DFT results

r2SCAN+rVV10 predicts that orthorhombic Na₂PdBr₅ (Cmcm, no. 63) has an interband ε2 (3 eV) of 1.6 and an interband ε2 (5 eV) of 0.29.
r2SCAN predicts that the (010) facet of monoclinic BaPt₂Sn₂ (P2₁/m, no. 11) (BaPt₂Sn₂-terminated, with BaPt₂Sn₂ beneath) has a tensile surface stress averaged over directions of 1.9 N/m.
r2SCAN with HSE06 band edges gives H in an interstitial position in trigonal BaSi₄O₉ (P321, no. 150) (growth conditions giving the lowest defect formation energy) a formation energy with Fermi level at valence band top (charge +1) of -1.56 eV, a formation energy with Fermi level at valence band top (charge 0) of 3.36 eV and a formation energy with Fermi level at valence band top (charge -1) of 6.81 eV.
r2SCAN predicts that tetragonal Ca₂Ni₃AgAs₄ (P4̄m2, no. 115) has a permittivity at 633 nm (ε1) of -5.3 and a permittivity at 633 nm (ε2) of 8.1.
r2SCAN predicts that hexagonal CaMgAg₄ (P6/mmm, no. 191) has a colour CIELAB (L*) of 95, a colour CIELAB (a*) of -1, a colour CIELAB (b*) of 2 and a colour CIELAB (C*) of 2.
r2SCAN gives rhombohedral ordered Ba₀.₅Sr₀.₅F (R3̄m, no. 166) a density of states within about 0.2 eV of the Fermi level of 0.260 states/eV per atom and a mean Fermi velocity of 2.902 10⁵ m/s.
r2SCAN gives orthorhombic MnU₂N₃ (Immm, no. 71) a sizes of spin moments (with spin-orbit coupling, Mn) of 2.26 μB, a sizes of spin moments (with spin-orbit coupling, U) of 1.46 μB and a net spin moment (with spin-orbit coupling) of 1.25 μB per formula unit.
r2SCAN predicts that Mg2Ir (I4/mcm) has a unscreened plasma energy of free electrons of 5.27 eV, a least unscreened plasma energy over polarisations of 4.51 eV, a lowest plasmon of 7.68 eV, a plasmonic quality −ε1/ε2 at 633 nm of 0.19, a sunlight absorbed by an opaque piece of 46 % and a daylight through a 10 nm film of 41 %.
r2SCAN gives tetragonal Rh₂HfGa (I4/mmm, no. 139) a wavelength (dip in reflectance) of 580 nm and a reflectance (dip in reflectance) of 44 %.
HSE06+SOC predicts that mobile holes (h⁺) in monoclinic BaZr₂F₁₀ (C2/c, no. 15) (remark: The holes are so heavy that they may hop rather than move in bands, which the calculation assumes) has a Seebeck coefficient at 600 K (doping 1e+18 per cm³) of 835 μV/K, a Seebeck coefficient at 600 K (doping 1e+19 per cm³) of 636 μV/K, a Seebeck coefficient at 600 K (doping 1e+20 per cm³) of 438 μV/K and a Seebeck coefficient at 600 K (doping 1e+21 per cm³) of 241 μV/K.
r2SCAN gives tetragonal Zr₆IrPt (I4/mmm, no. 139) a width of hyperbolic range of 0.00 eV and a mean interband ε2 from 800 to 2500 nm of 53.
r2SCAN gives Zr3Pt12Ga (P4/mmm) a field gradient Vzz (Ga) of 0.02 ×10²¹ V/m².
r2SCAN gives Y2NiPd3Ge4 (P-4m2) a nearest neighbours (Pd–Ge) of 2.44 Å, a nearest neighbours (Ni–Ge) of 2.45 Å and a nearest neighbours (Y–Ge) of 3.16 Å.
r2SCAN+U+rVV10 gives Mg2MnI6 (P-31m) an energy above hull of 0.0 meV/atom, a density of 4.67 g/cm³ and a formation energy with spin-orbit coupling of -1.079 eV/atom.
r2SCAN+SOC gives monoclinic Sr₃Pa₂MgP₆ (C2/m, no. 12) a valence spin splitting of 0.00 meV, a valence spin splitting coefficient α of 0.00 eV Å, a conduction spin splitting of 0.00 meV and a conduction spin splitting coefficient α of 0.00 eV Å.
r2SCAN+rVV10 predicts that R-3c Al2O3(0001) on P4/nmm BaHBr(101) has a work of separation of 1.13 J/m², a shortest distance across of 1.66 Å and an interface dipole of 0.04 eV.